DFT results

Crystal & Space group & Method & Result \\
\hline
CaRuPtSi$_2$ & No. 119 & MS1 & unit cell volume 167.8 Å³; number of atoms in the cell 10 \\
FrMgNiF6 & Imma & r2SCAN+U & cell volume V 532.4 Å³; number of formula units Z 4; volume per atom 14.79 Å³ \\
M'-type gadolinium tantalate & - & DFT (r2SCAN) & unit cell volume 151.6 Å³; number of formula units Z 2 \\
Ga$_2$In$_4$AsSb$_5$ & No. 25 & DFT (r2SCAN) & cell volume V (12 atoms) 382.8 Å³; volume per atom 31.90 Å³ \\
ScZn$_4$As$_2$ & No. 136 & DFT (r2SCAN) & volume of the conventional unit cell (Z = 2) 250.1 Å³ \\
CuAlSiSe4 & I-4 & hybrid DFT (HSE06) & cell volume 321.0 Å³; number of atoms in the cell 14 \\
Mg$_2$Zn$_2$S$_3$Se & No. 156 & SevenNet-0 (machine-learned potential) & volume of the unit cell (8 atoms) 180.3 Å³ \\
Zn$_2$SnGeO$_6$ & No. 12 & DFT (r2SCAN) & unit cell volume 228.3 Å³; number of formula units Z 2 \\
elpasolite BiCs₂F₆Na & - & DFT (r2SCAN) & cell volume V (40 atoms) 766.4 Å³ \\
HfTa2WPbB4 & Immm & DFT (r2SCAN) & unit cell volume (Z = 4) 482.8 Å³ \\
SrTi$_2$ZrO$_6$ & No. 123 & DFT (PBEsol) & volume of the conventional unit cell (10 atoms) 113.9 Å³ \\
silver aluminum oxide & No. 160 & DFT-LDA & cell volume (hexagonal axes) 124.2 Å³; number of formula units Z 3 \\